First-principles data

Task: estimate the PBEsol result for In$_{2}$Pd$_{4}$LaMg in R$\bar{3}$m.
Answer: unit-cell volume (hexagonal axes) 455.7 Å³ and number of formula units Z 3

Q: What does r2SCAN give for Ru$_{3}$Ti$_{2}$Sb$_{2}$ in R3m?
A: The unit cell volume (hexagonal axes) is 352.6 Å³ and the number of formula units Z is 3.

Q: What does revPBE0 give for Tl$_{2}$TeCl$_{2}$Br$_{4}$ in I4/m?
A: The unit-cell volume (18 atoms) is 671.5 Å³ and the volume per atom is 37.30 Å³.

Task: estimate the PBE result for GeSb2O6 in P312.
Answer: volume of the conventional unit cell (Z = 1) 115.2 Å³

Q: What does r2SCAN+rVV10 give for C20H18N4NiO6 in P-1?
A: The cell volume (49 atoms) is 432.7 Å³.

Q: What does PBE give for ordered Cd$_{0.5}$Zn$_{0.5}$S in P$\bar{4}$m2?
A: The unit cell volume is 91.75 Å³ and the number of atoms in the cell is 4.

Q: What does LDA give for Pd2InGa in Fm-3m?
A: The unit-cell volume (16 atoms) is 246.2 Å³.

Task: estimate the EAM (force field) result for CoPd4Pt4 in Cm.
Answer: volume of the conventional unit cell (18 atoms) 258.0 Å³

Q: What does r2SCAN+rVV10 give for Zr5ScC3 in Cm?
A: The unit cell volume (Z = 2) is 310.1 Å³.

Q: What does PET-OMat-S (machine-learned potential) give for triiron boride (Fe$_{3}$B) in Cmcm?
A: The unit cell volume (16 atoms) is 155.5 Å³.

Task: estimate the PBEsol result for In$_{4}$SSe$_{5}$ in C2/m.
Answer: unit cell volume 499.7 Å³, number of formula units Z 2 and volume per atom 24.99 Å³

Q: What does r2SCAN give for strontium orthoarsenate (Sr$_{3}$(AsO$_{4}$)$_{2}$) in R$\bar{3}$m?
A: The volume of the unit cell (hexagonal axes) is 542.5 Å³ and the number of atoms in the cell is 39.